At the r2SCAN meta-GGA level, orthorhombic CaPbPd (Pnma, #62) shows a heat of formation of -0.70 eV per atom.
According to DFT (PBEsol), orthorhombic FeH$_3$Th (Cmcm, #63) has a heat of formation of -0.41 eV per atom.
At the r2SCAN+U level, NiVO3 (Cc) shows a heat of formation of -1.94 eV per atom.
According to r2SCAN+rVV10, tetragonal As$_3$BaMg$_3$Rb (P4/nmm, #129) has a heat of formation of -1.00 eV per atom.
At the PET-OMAD-S (machine-learned potential) level, chalcopyrite AlGaN$_2$ shows a heat of formation of -1.04 eV per atom.
At the r2SCAN meta-GGA level, orthorhombic BaEuO$_4$Si (Pnma, #62) shows a heat of formation of -3.22 eV per atom.
At the DFT (PBEsol) level, orthorhombic AgAuS (Pbcm, #57) shows a heat of formation of -0.04 eV per atom.
At the r2SCANh level, rhombohedral Hf$_8$La$_5$Lu$_3$O$_{28}$ (R3m, #160) shows a heat of formation of -3.77 eV per atom.
At the r2SCAN meta-GGA level, trigonal CN$_2$Nb$_2$Ta (P3m1, #156) shows a heat of formation of -1.01 eV per atom.
At the DFT (PBE) level, orthorhombic BaPt$_3$Th$_2$ (Cmcm, #63) shows a heat of formation of -1.07 eV per atom.
According to r2SCAN+U, triclinic BCrO$_7$V (P1, #1) has a heat of formation of -2.04 eV per atom.
At the optB86b-vdW level, monoclinic BiMo$_2$S$_6$Ta (C2/m, #12) shows a heat of formation of -0.93 eV per atom.
According to DFT (PBE), rhombohedral Sb$_4$Se$_3$Sn$_2$Te$_2$ (R$\bar{3}$m, #166) has a heat of formation of -0.24 eV per atom.
At the r2SCAN meta-GGA level, tetragonal Cs$_2$F$_7$Pd (I4/mmm, #139) shows a heat of formation of -2.05 eV per atom.
According to r2SCAN meta-GGA, hexagonal HfN$_2$Zr (P6$_3$/mmc, #194) has a heat of formation of -1.97 eV per atom.
According to r2SCAN meta-GGA, Sc2PdPt (Amm2) has a heat of formation of -1.09 eV per atom.
At the r2SCAN meta-GGA level, orthorhombic NNbO$_3$Sr$_2$ (Cmc2$_1$, #36) shows a heat of formation of -2.70 eV per atom.
According to r2SCAN+U, MgV3O4 (I4/mmm) has a heat of formation of -2.35 eV per atom.
According to r2SCAN+U, NaW2O6 (P4/mmm) has a heat of formation of -2.22 eV per atom.
At the r2SCAN meta-GGA level, hexagonal GeRhTh (P$\bar{6}$m2, #187) shows a heat of formation of -0.97 eV per atom.
According to r2SCAN meta-GGA, TiNbB2 (Amm2) has a heat of formation of -0.88 eV per atom.
According to r2SCAN meta-GGA, rhombohedral C$_2$TaTiV (R3m, #160) has a heat of formation of -0.72 eV per atom.
At the HSE06 hybrid DFT level, tetragonal LiNaS (P4/nmm, #129) shows a heat of formation of -1.32 eV per atom.
According to r2SCAN meta-GGA, orthorhombic Au$_3$KSn$_2$ (Cmcm, #63) has a heat of formation of -0.20 eV per atom.
At the WC level, WRu2In (Fm-3m) (remark: doubtful: it includes the strain energy of another functional's geometry) shows a heat of formation of 0.18 eV per atom.
According to r2SCAN+rVV10, TiSnTe (P4/nmm) has a heat of formation of -0.49 eV per atom.
According to r2SCAN meta-GGA, KAu2Zn3 (P6/mmm, #191) has a heat of formation of -0.23 eV per atom.
According to DFT-LDA, trigonal CdHgSeTe (P3m1, #156) has a heat of formation of -0.29 eV per atom.
At the r2SCAN meta-GGA level, ScAuAl (P-62m) shows a heat of formation of -0.82 eV per atom.
According to r2SCAN+rVV10, orthorhombic Ba$_2$KNPo (Pmc2$_1$, #26) has a heat of formation of -0.95 eV per atom.
According to r2SCAN+rVV10, Mg3TeF4 (P-4m2) has a heat of formation of -3.01 eV per atom.
According to r2SCAN meta-GGA, monoclinic CuS$_2$Sm (P2$_1$/c, #14) has a heat of formation of -1.62 eV per atom.